Computed values

Ag1 O4 Se1 [C2/c, no. 15] was studied in DFT (r2SCAN), where its unit cell volume (24 atoms) equals 323.5 Å³ and its volume per atom equals 13.48 Å³.

Rb1 Sb1 [P212121, no. 19] was studied in DFT (PBE), where its conventional cell volume equals 719.4 Å³ and its number of formula units Z equals 8.

Ag2 As1 Rb1 [I41/amd, no. 141] was studied in r²SCAN+rVV10, where its volume of the conventional unit cell equals 515.0 Å³ and its number of formula units Z equals 4.

Within MACE-MPA-0+D3(BJ) (machine-learned potential), diarsenic trisulfide [P-1, no. 2] is found to have a unit cell volume of 481.7 Å³ and a number of atoms in the cell of 20.